DFT results

triclinic Be3MgN6P2 (P1) was studied in r2SCAN, where its average distance d_avg from Be to the 4 nearest atoms equals 1.781 Å.